[r2SCAN+rVV10] C12H4F6 in C2/c: vibrational entropy (50 K) = 35 J/(mol K), vibrational entropy (100 K) = 90 J/(mol K), vibrational entropy (200 K) = 185 J/(mol K), vibrational entropy (298 K) = 271 J/(mol K), vibrational entropy (600 K) = 493 J/(mol K), vibrational entropy (1000 K) = 711 J/(mol K)
[r2SCAN+rVV10] CaIn3Bi4 in C2/m: energy above hull = 101 meV/atom, cohesive energy = 2.72 eV/atom, states at Fermi level = 0.44 per eV per atom, unenhanced Sommerfeld coefficient = 8.32 mJ/(mol K²), density = 8.66 g/cm³, formation energy with spin-orbit coupling = -0.178 eV/atom
[r²SCAN] MgCu₅Ga₂ in P4/mmm, #123: energy above hull = 59 meV/atom, cohesive energy = 3.46 eV/atom, states at Fermi level = 0.24 per eV per atom, unenhanced Sommerfeld coefficient = 4.48 mJ/(mol K²), density = 7.70 g/cm³
[r²SCAN] ordered Mg₂PdGe₀.₅Si₀.₅ in P-6m2, #187: energy above hull = 100 meV/atom, cohesive energy = 3.38 eV/atom, states at Fermi level = 0.27 per eV per atom, unenhanced Sommerfeld coefficient = 2.56 mJ/(mol K²), density = 4.88 g/cm³
[r²SCAN] cobalt triantimonide skutterudite (CoSb3): vibrational entropy (50 K) = 13.6 J/(mol K), vibrational entropy (100 K) = 46.4 J/(mol K), vibrational entropy (200 K) = 100.4 J/(mol K), vibrational entropy (298 K) = 137.2 J/(mol K), vibrational entropy (600 K) = 204.8 J/(mol K), vibrational entropy (1000 K) = 255.2 J/(mol K); vs measured: standard entropy = 38.7 cal/(mol K) (298 K)
[r²SCAN] CaYRhPt in F-43m: energy above hull = 82 meV/atom, cohesive energy = 5.19 eV/atom, states at Fermi level = 0.38 per eV per atom, unenhanced Sommerfeld coefficient = 3.60 mJ/(mol K²), density = 8.78 g/cm³, formation energy with spin-orbit coupling = -0.840 eV/atom
[PBEsol+DMFT] Hf₂ZrNbN₄ in R-3m, #166: electronic heat capacity coefficient γ = 6.976 mJ/(mol K²)
[GGA-PBEsol] ordered Ge₀.₂₅Si₀.₇₅O₂ in P2/m, #10: lowest optical phonon at the zone centre (negative if imaginary) = 197.4 cm⁻¹, mean linear thermal expansion coefficient at 300 K = 4.518 10⁻⁶/K, mean Grüneisen parameter at 300 K = 1.220, heat capacity at constant pressure at 300 K = 45.12 J/(mol K), entropy at 298.15 K = 30.30 J/(mol K)